Computed values

Task: estimate the HSE06 result for MnNiS2 (space group Cm).
Answer: unit cell volume (8 atoms) 148.0 Å³ and volume per atom 18.50 Å³

Task: estimate the r2SCAN+D3(BJ) result for CuTiY (space group P4/nmm).
Answer: unit cell volume 118.7 Å³ and number of formula units Z 2

Task: estimate the PBEsol result for GaMnGe (space group P4/nmm).
Answer: unit cell volume (6 atoms) 86.53 Å³

Q: What does r2SCAN give for Ga11CuTi4 (space group I4/mmm)?
A: The unit cell volume is 480.0 Å³, the number of formula units Z is 2 and the volume per atom is 15.00 Å³.

Task: estimate the PET-MAD-S 1.6 (machine-learned potential) result for LuK3H2F4 (space group C2/m).
Answer: unit cell volume (Z = 2) 371.8 Å³ and volume per atom 18.59 Å³

Q: What does WC give for LaCaNaH6 (space group P3)?
A: The unit cell volume (9 atoms) is 110.5 Å³.

Q: What does WC give for KH2PO3Te (space group Cm)?
A: The unit cell volume (Z = 2) is 263.6 Å³.

Q: What does SevenNet-0 (machine-learned potential) give for BaMn2Bi2 (space group I4/mmm) (remark: not the ground state)?
A: The unit cell volume (10 atoms) is 288.1 Å³.

Task: estimate the r2SCAN result for NiIrO4 (space group Cmmm).
Answer: unit cell volume (12 atoms) 121.8 Å³

Task: estimate the rev-vdW-DF2 result for Ga4S4TeSe (space group Cm).
Answer: unit cell volume 457.5 Å³ and number of atoms in the cell 20

Task: estimate the rev-vdW-DF2 result for ZrTa2S2Se4 (space group P3m1).
Answer: unit cell volume (Z = 1) 204.5 Å³

Task: estimate the PBE+U result for FeZnRbF6 (space group Imma).
Answer: unit cell volume 583.9 Å³, number of formula units Z 4 and volume per atom 16.22 Å³

Q: What does HSE06 give for PtFrO2 (space group Cmcm)?
A: The unit cell volume (16 atoms) is 422.8 Å³.

Q: What does PBEsol give for RuPtGa2 (space group P4/mmm)?
A: The unit cell volume (Z = 1) is 55.51 Å³ and the volume per atom is 13.88 Å³.

Task: estimate the r2SCAN result for ZnAuZrSc (space group P4mm).
Answer: unit cell volume (Z = 1) 75.77 Å³

Task: estimate the PBEsol result for Zn4PbS3Se2 (space group I-4m2).
Answer: unit cell volume (Z = 2) 457.2 Å³

Task: estimate the r2SCAN+rVV10 result for IrSr3C (space group Cmcm).
Answer: unit cell volume 697.6 Å³ and number of atoms in the cell 20

Task: estimate the r2SCAN+rVV10 result for Li8Ge2TeSe7 (space group Pm).
Answer: unit cell volume 414.9 Å³, number of atoms in the cell 18 and volume per atom 23.05 Å³

Q: What does r2SCAN give for HfOs2B2 (space group Fddd)?
A: The unit cell volume is 543.2 Å³ and the number of formula units Z is 8.

Task: estimate the r2SCAN+U result for PuLiRbBr5 (space group C2/c).
Answer: unit cell volume (Z = 4) 1186 Å³

Q: What does PBEsol+U give for rutile-type nickelous fluoride?
A: The unit cell volume (Z = 2) is 66.69 Å³.

Task: estimate the r2SCAN result for ZnCd2Te3 (space group Pm).
Answer: unit cell volume (Z = 2) 394.5 Å³

Task: estimate the r2SCAN result for pure-silica chabazite (silicon(IV) oxide) (space group R-3m).
Answer: unit cell volume (hexagonal axes, Z = 36) 2377 Å³

Q: What does PBE give for B2 GaCo?
A: The unit cell volume is 24.00 Å³ and the number of atoms in the cell is 2.

Task: estimate the PBE0 result for Ru2Zr2C3 (space group C2/m).
Answer: unit cell volume 174.9 Å³, number of formula units Z 2 and volume per atom 12.49 Å³

Q: What does r2SCAN give for Ga2Ti8C4Sb3 (space group R3m)?
A: The unit cell volume (hexagonal axes, Z = 6) is 1737 Å³.

Q: What does PET-OMat-S (machine-learned potential) give for anhydrous magnesium sulfate (space group I-4)?
A: The unit cell volume (12 atoms) is 214.4 Å³ and the volume per atom is 17.87 Å³.

Task: estimate the r2SCAN result for ScYNa2SeS3 (space group Pm).
Answer: unit cell volume 176.9 Å³, number of formula units Z 1 and volume per atom 22.11 Å³

Task: estimate the revPBE result for AlAgPtNi (space group F-43m).
Answer: unit cell volume (16 atoms) 238.1 Å³

Q: What does r2SCAN give for zinc-blende InP (space group F-43m)?
A: The unit cell volume is 205.7 Å³ and the number of atoms in the cell is 8.

Task: estimate the r2SCAN+U result for W2Ni5O12 (space group P-31m).
Answer: unit cell volume (19 atoms) 199.1 Å³

Task: estimate the PBEsol result for alpha-lithium aluminium oxide.
Answer: unit cell volume (hexagonal axes, Z = 3) 96.72 Å³ and volume per atom 8.060 Å³